First-principles data

At the r2SCAN level, NiCoTiGe (I4̄m2) shows a real relative permittivity (n² − k²) at 633 nm of 13 and an ε″(633 nm) of 22.
According to HSE06+SOC, positive charge carriers (holes) in Ti₃HfBa₄O₁₂ (I4mm) has a Seebeck coefficient S at T = 600 K and doping concentration 1e+18 cm⁻³ of 730 μV K⁻¹, a Seebeck coefficient S at T = 600 K and doping concentration 1e+19 cm⁻³ of 532 μV K⁻¹, a Seebeck coefficient S at T = 600 K and doping concentration 1e+20 cm⁻³ of 336 μV K⁻¹ and a Seebeck coefficient S at T = 600 K and doping concentration 1e+21 cm⁻³ of 158 μV K⁻¹.
At the r2SCAN+rVV10 level, YPbTlCl₆ (P3̄1c) shows a shortest Y–Cl distance of 2.64 angstrom, a shortest Pb–Cl distance of 2.89 angstrom and a shortest Tl–Cl distance of 3.16 angstrom.
At the r2SCAN level, Fe2CoGaC (C2/m) shows an occupation n_3d per Fe atom of 6.6, a DOS-weighted average of E − EF over occupied Fe 3d states of -2.90 eV, an occupation n_3d per Co atom of 7.7, a DOS-weighted average of E − EF over occupied Co 3d states of -2.30 eV, an occupation n_4s per Ga atom of 1.3 and a DOS-weighted average of E − EF over occupied Ga 4s states of -7.59 eV.